First-principles data

Crystal  Symmetry  Theory  Optical index n  Birefringence
Lu3In3SiF22  R-3, #148  r2SCAN, of the electrons alone, at long wavelengths  1.424  0.000
orthorhombic CaBr2  -  r2SCAN, of the electrons alone, at long wavelengths  1.738  0.023
low-temperature monoclinic BaBiO3  P21/c  r2SCAN, of the electrons alone, at long wavelengths  2.898  0.110
PdV2O6  P2/m, #10  r2SCAN, of the electrons alone, at long wavelengths  2.214  0.693
PtSiS  Pmn21  r2SCAN, of the electrons alone, at long wavelengths  3.699  0.118
ScAl3C3  R3m, #160  r2SCAN, of the electrons alone, at long wavelengths  3.095  0.012
AlNbO4  P2/c, #13  r2SCAN, of the electrons alone, at long wavelengths  2.153  0.189
SrHgO2  R-3m, #166  r2SCAN, of the electrons alone, at long wavelengths  1.889  0.281